| crystal | functional | remark | harmonic heat capacity (100 K) [J/(g K)] | harmonic heat capacity (150 K) [J/(g K)] | harmonic heat capacity (200 K) [J/(g K)] | harmonic heat capacity (250 K) [J/(g K)] | harmonic heat capacity (300 K) [J/(g K)] | harmonic heat capacity (400 K) [J/(g K)] |
|---|---|---|---|---|---|---|---|---|
| glassy magnesium-tantalum-nickel (61 at.% Mg, 32 at.% Ta and 7 at.% Ni) | DFT (r2SCAN) | a learned potential made the glass; the alloy has partly unmixed; some cells are partly ordered | 0.203 | 0.257 | 0.283 | 0.296 | 0.305 | 0.313 |
| Zn-Sn-Al-Ga-O glass (cation ratio Zn:Sn:Al:Ga = 49:29:12:10) | r2SCAN+rVV10 | a learned potential made the glass | 0.200 | 0.292 | 0.364 | 0.418 | 0.458 | 0.510 |
| amorphous Zn38Ga37In25 oxide | r2SCAN+rVV10 | a learned potential made the glass | 0.204 | 0.293 | 0.360 | 0.410 | 0.446 | 0.492 |
| Si35Sr7.2O19.1N38.7 glass | r2SCAN+rVV10 | a learned potential made the glass | 0.199 | 0.323 | 0.433 | 0.527 | 0.607 | 0.726 |